PBEsol+D3(BJ) run on In6AlSb7 (space group R3m) (remark: doubtful: it includes the strain energy of another functional's geometry) finished: energy of formation = 0.02 eV/atom
r²SCAN run on Mg2IrO4 (space group Pbam) finished: energy of formation = -1.99 eV/atom
r²SCAN run on HfZrTiNi4As4 (space group #6) finished: energy of formation = -0.80 eV/atom
PET-OMAD-S (machine-learned potential) run on Sr3Ga2SnPb intermetallic (space group #44) finished: energy of formation = -0.58 eV/atom
r²SCAN+U run on cerium nickel plutonium oxide CeNiPuO6 (space group #163) finished: energy of formation = -2.66 eV/atom
HSE06 run on CaCd2S3 (space group C2/m) finished: energy of formation = -1.20 eV/atom
r²SCANh run on Rb2Ge2S5 (space group #15) finished: energy of formation = -0.94 eV/atom
r²SCAN run on cobalt tin germanide Co2Sn2Ge (space group #191) finished: energy of formation = 0.02 eV/atom
MACE-MPA-0 (machine-learned potential) run on Hf2NiSi2 (space group P4/mbm) finished: energy of formation = -0.76 eV/atom
r²SCAN run on Fr2Sn(NH2)6 (space group #147) finished: energy of formation = -0.34 eV/atom
r²SCAN run on barium calcium ruthenium oxide BaCaRu2O8 (space group #148) finished: energy of formation = -1.74 eV/atom
r²SCAN+rVV10 run on Pr2SeS2 (space group #122) finished: energy of formation = -2.31 eV/atom